HSE06 run on monoclinic titania (TiO₂) (P2₁/c) finished: lowest optical-branch frequency at the BZ center (negative for an imaginary mode) = 17.21 cm⁻¹
HSE06 run on amorphous Si3N4, C on Si's site (remark: this method failed its lab check in oxides; a learned potential made the glass) finished: standard deviation of the (0/-1) trap level above EV among sites = 0.37 eV, standard deviation of the (-1/-2) trap level above EV among sites = 0.96 eV, standard deviation of the (0/-2) trap level above EV among sites = 0.53 eV
HSE06 run on CuAl0.5Ga0.5S2 (I-42d), random alloy finished: computed bandgap energy = 2.56 eV
r2SCAN run on monoclinic Pd-Au-Zn compound Pd₂Au₅Zn₅ (C2/m) finished: palladium electric field gradient (Vzz) = -1.93 ×10²¹ V/m², Pd quadrupolar asymmetry parameter ηQ = 0.56, magnitude of CQ(Pd) = 30.8 MHz, highest Pd NQR frequency = 8.76 MHz
r²SCAN+rVV10 run on monoclinic Sb₃AsS₆ (P2₁/m) finished: shortest As–S bond length = 2.30 Å, shortest Sb–S bond length = 2.38 Å
diffusion Monte Carlo on cohesion (with LDA's fixed nodes, against r²SCAN) run on orthorhombic Cs₂SiP₂ (Ibam) finished: diffusion Monte Carlo correction to the cohesive energy = 0.02 eV/atom
r2SCAN run on FeZr24W7N48 (Cm) (remark: the magnetic order is undecided) finished: net magnetic moment μ = 0.03 μ_B/atom
r²SCAN+rVV10 run on Fm-3m ScSb(100) on I4/mmm Ba4Sb2O(001) (remark: this method failed a lab check: work of separation) finished: ideal work of separation (W_sep) = 0.504 J m⁻²
the relaxation of a second structure type (r²SCAN) run on cubic Ni-Sn compound NiSn₂ (Fm3̄m) finished: change in DFT band gap on going to the rutile structure = 0.00 eV, ΔV/V_initial (initial phase → rutile phase) = 9 %
phonons at Γ and the response to a field (r²SCAN) run on wolframite-type ScTaO4 (P2/c) finished: static dielectric constant used in AMSET = 22.4, effective polar optical phonon energy = 83 meV
r²SCAN+rVV10 run on CaRh2Sn2 (Fmmm) finished: mean atomic volume = 21.4 Å³ per atom
r²SCAN + spin-orbit coupling run on monoclinic SrTi(AsO₄)₂ (C2/m), hole carriers finished: thermoelectric power (TEP) at 300 K with doping of 1e+18 per cubic centimetre = 704 μV K⁻¹, thermoelectric power (TEP) at 300 K with doping of 1e+19 per cubic centimetre = 506 μV K⁻¹, thermoelectric power (TEP) at 300 K with doping of 1e+20 per cubic centimetre = 309 μV K⁻¹, thermoelectric power (TEP) at 300 K with doping of 1e+21 per cubic centimetre = 122 μV K⁻¹
r²SCAN+rVV10 run on Ba2Sc2Ge2O (I4/mmm) finished: αs (opaque sample) = 59 %, T_vis of a 10 nm film = 37 %, width of the hyperbolic frequency range = 0.00 eV, avg. Im ε_inter for λ from 800 to 2500 nm = 15
HSE06 + spin-orbit coupling run on BaSrMgP2 (Cmc21), electrons finished: peak τ-scaled power factor σS²/τ at 300 K under the constraint abs(S) ≥ 100 μV K⁻¹ = 3.9 ×10¹⁰ W/(m K² s), peak τ-scaled power factor σS²/τ at 600 K under the constraint abs(S) ≥ 100 μV K⁻¹ = 23 ×10¹⁰ W/(m K² s)
r2SCAN run on trigonal calcium neodymium scandium telluride CaNd₃Sc₄Te₈ (P3̄m1) finished: mean atomic volume = 29.1 Å³ per atom
HSE06 run on Li2AgF6 (P42/mnm) finished: formation energy per atom = -1.78 eV/atom